formula  symmetry  system  lab value  functional  remark  result
ZnTiN2  I-42d  holes  -  HSE06 + spin-orbit coupling  -  Seebeck coefficient (1e+18 cm⁻³ doping, 600 K) 724 μV/K; Seebeck coefficient (1e+19 cm⁻³ doping, 600 K) 525 μV/K; Seebeck coefficient (1e+20 cm⁻³ doping, 600 K) 330 μV/K; Seebeck coefficient (1e+21 cm⁻³ doping, 600 K) 158 μV/K
rutile rhodium dioxide  -  -  -  r2SCAN meta-GGA  -  reflectance trough wavelength 630 nm; reflectance at the dip 22 %
ilmenite NiTiO3  R-3  +4.5% uniaxial strain along [1-100]  unstrained NiTiO3 (R-3): ordered moment 2.3 μB (for Ni, neutron diffraction)  DFT (PBEsol)  not the ground state  largest atomic spin magnetic moment 1.508 Bohr magnetons; ΔE vs. the undeformed cell 13.25 meV per atom; applied uniaxial stress (σ > 0 for tension) 9.710 GPa
Ca-Zn-Ga compound Ca$_3$Zn$_3$Ga$_8$  No. 71  -  -  r2SCAN meta-GGA  -  (ρλ)_max (worst transport axis) 29.2 ×10⁻¹⁶ Ω m²
Ga2(HPO3)3  P63/m  -  -  r2SCAN meta-GGA  -  gallium electric field gradient (V$_{zz}$) 1.04 ×10²¹ V/m²; asymmetry parameter of the electric field gradient at Ga 0.00; magnitude of C$_Q$(Ga) 4.31 MHz; frequency of the uppermost Ga NQR line 2.16 MHz; hydrogen electric field gradient (V$_{zz}$) 1.79 ×10²¹ V/m²; asymmetry parameter of the electric field gradient at H 0.01
LaCoGe (lanthanum cobalt germanide)  No. 62  -  -  r2SCAN meta-GGA  -  N(E$_F$) 0.46 per eV per atom
ScPt4Al  Cmcm  -  -  r2SCAN meta-GGA  -  total magnetic moment per atom 0.00 μ_B/atom
Sr4PbO6  R-3c  (12-32) surface  -  r2SCAN meta-GGA  -  specific surface energy 0.97 J m-2
Co-Ni-Pt compound Co$_6$NiPt  No. 225  -  -  r2SCAN meta-GGA  -  energy relative to competing phases 49 meV per atom; DOS(E$_F$) 0.69 per eV per atom
Ga$_4$GeSb$_2$Te  No. 121  hole trapped by its own lattice distortion  -  r2SCAN+rVV10  no self-trapped carrier was found  E$_{trap}$ 0.00 eV
Ca$_2$ZnMoN$_4$ (calcium zinc molybdenum nitride)  No. 31  -  -  r2SCAN meta-GGA  -  n (E ∥ a) 2.485; refractive index for polarisation parallel to the b-axis 2.250; refractive index for light polarized along the c axis 2.371
BONH2  P-1  (041) surface  -  r2SCAN+rVV10  -  specific surface energy 0.17 J m-2